DFT results

Within DFT-HSE06, the uranium oxide U3O8 (P-62m) (initial space group Amm2) (remark: doubtful: it includes the strain energy of another functional's geometry) is found to have a relative energy vs. the Cmmm polymorph of 42.57 meV per atom.